Simulation summary

Within r2SCAN+rVV10, CrSrC in P4/nmm, tetragonal is found to have a number of interstitial electrons per formula unit of 0.08.

Cu₂Ag₂EuSrGe₄ in C222, orthorhombic was studied in r2SCAN, where its atomic volume equals 19.6 Å³ per atom.

FeCu₂SiS₄ in I-42m, tetragonal was studied in r2SCAN, where its band gap pressure coefficient equals -9.2 meV/GPa, its computed dE_g/d ln V equals 0.80 eV, its computed dE_g^dir/d ln V equals 0.95 eV, its relative change in magnetic moment per unit volumetric strain, (dM/M)/(dV/V) equals 0.13 and its hydrostatic bulk modulus equals 86.8 GPa.

Within r2SCAN+rVV10, RhSeF in C2/m, monoclinic is found to have a hull distance of 27 meV/atom, an E_coh of 4.25 eV per atom and a crystal density of 6.66 g/cc.

Within r2SCAN+rVV10, an In₂TeSe₄(121) slab in I4/m, tetragonal is found to have a specific surface energy of 0.43 J m-2.

Within r2SCAN, the (111) surface of Ho2InSe in Cmcm is found to have a WF of 3.53 eV.

Within r2SCAN+SOC, FePS in P2₁/c, monoclinic (remark: The undoped crystal's own electrons and holes change the coefficient by 10 μV/K or more up to 10¹⁹ per cm³ at 600 K and up to 10²⁰ at 900 K, and the second set's often at heavier doping and lower temperature too. Those values, of which some even have their sign reversed, hang on the gap, and on giving electrons and holes the same relaxation time. r2SCAN usually makes a gap too narrow) is found to have an intrinsic conductivity normalised by the scattering time τ along the axis of highest σ at 600 K of 0.023 ×10¹⁸ per Ω m s, an intrinsic conductivity normalised by the scattering time τ along the axis of highest σ at 900 K of 0.33 ×10¹⁸ per Ω m s, an undoped conductivity-to-relaxation-time ratio in the second most conductive principal direction at 600 K of 0.019 ×10¹⁸ per Ω m s, an undoped conductivity-to-relaxation-time ratio in the second most conductive principal direction at 900 K of 0.28 ×10¹⁸ per Ω m s, an undoped electrical conductivity normalised by relaxation time τ (third principal axis, 600 K) of 0.014 ×10¹⁸ per Ω m s and an undoped electrical conductivity normalised by relaxation time τ (third principal axis, 900 K) of 0.21 ×10¹⁸ per Ω m s.

Within r2SCAN, La3Ni8Zn3 in Immm is found to have a shortest Ni–Ni distance of 2.42 Å, a shortest Ni–Zn bond length of 2.43 Å and a shortest La–Ni bond length of 2.69 Å.